Calculated properties

Compound; Symmetry; System; Theory; Remark; Result
hexagonal LaIr2Al3; P6/mmm; -; LDA; -; D(E) averaged from about 0.2 eV below to about 0.2 eV above E_F 0.555 states/eV per atom
cubic Lu3YO; Pm-3m; at 0.5 GPa; AM05; -; D(E) averaged from about 0.2 eV below to about 0.2 eV above E_F 1.147 states/eV per atom
La3RhAu; Cmcm; (110) surface, 11.7 Å film; BEEF-vdW; -; D(E) averaged from about 0.2 eV below to about 0.2 eV above E_F 1.144 states/eV per atom
orthorhombic Y2Co3NiSi4; C222; -; r2SCAN; -; D(E) averaged from about 0.2 eV below to about 0.2 eV above E_F 0.610 states/eV per atom
tetragonal HfZr4C4N; I4/mmm; -; PBEsol; -; D(E) averaged from about 0.2 eV below to about 0.2 eV above E_F 0.164 states/eV per atom
orthorhombic Au5Si; Amm2; -; v2-sregTM; -; D(E) averaged from about 0.2 eV below to about 0.2 eV above E_F 0.301 states/eV per atom
tetragonal Cu3Ga; I4/mmm; -; LDA; -; "D(E) averaged from about 0.2 eV below to about 0.2 eV above E_F 0.295 states/eV per atom; mean carrier speed at the Fermi energy 11.09 10⁵ m/s"
VS2; R3m; -; LDA; -; "D(E) averaged from about 0.2 eV below to about 0.2 eV above E_F 0.976 states/eV per atom; mean carrier speed at the Fermi energy 1.972 10⁵ m/s; spin polarization near E_F -9.37 %; maximum atom-resolved spin moment 0.209 Bohr magnetons"
monoclinic La2Cu2CSi2; C2/m; -; PBEsol; -; D(E) averaged from about 0.2 eV below to about 0.2 eV above E_F 0.556 states/eV per atom
WIrCu; P4/nmm; -; LDA; -; D(E) averaged from about 0.2 eV below to about 0.2 eV above E_F 0.655 states/eV per atom
orthorhombic VMo5; Cmmm; -; LDA (VWN); -; D(E) averaged from about 0.2 eV below to about 0.2 eV above E_F 0.556 states/eV per atom
rhombohedral WAu5; R32; -; TASK; doubtful: the cells may be in different spin or electronic states, so their differences needn't come from the stated change; D(E) averaged from about 0.2 eV below to about 0.2 eV above E_F 0.722 states/eV per atom